Calculations on TiV5Mn6 (Cmmm) with r2SCAN yield a Ti atomic magnetic moment μ(Ti) of -0.93 μ_B. With r2SCAN, we obtain for Y2CoNi3P4 (P-4m2) a Co atomic magnetic moment μ(Co) of 1.25 μ_B. Calculations on rhombohedral Cs2CrPu3O12 (R-3m) with r2SCAN yield a Cr atomic magnetic moment μ(Cr) of 2.15 μ_B. Calculations on hexagonal Sc3Zr3RuBi2 (P-62m) with r2SCAN yield a Sc atomic magnetic moment μ(Sc) of 0.17 μ_B, a Zr atomic magnetic moment μ(Zr) of 0.12 μ_B and a Ru atomic magnetic moment μ(Ru) of 0.14 μ_B. Calculations on monoclinic TlIn2UBr8 (P2/m) with r²SCAN+rVV10 yield an In atomic magnetic moment μ(In) of -0.03 μ_B and a U atomic magnetic moment μ(U) of 1.99 μ_B. Calculations on rhombohedral CeBiSe2F2 (R-3m) with r2SCAN yield a Ce atomic magnetic moment μ(Ce) of 0.97 μ_B. Calculations on orthorhombic Fe3Co3Ge2 (Pmmm) with r2SCAN yield a Ge atomic magnetic moment μ(Ge) of -0.05 μ_B. Calculations on trigonal Na2CmF6 (P-3) with r2SCAN yield a Cm magnetic moment of 5.62 μ_B. Calculations on monoclinic RuCu2Zn8 (C2/m) with r2SCAN yield a Ru atomic magnetic moment μ(Ru) of 0.47 μ_B. With r2SCAN, we obtain for tetragonal Ru4Zn2SnGe (P4/mmm) a Ru atomic magnetic moment μ(Ru) of 0.25 μ_B.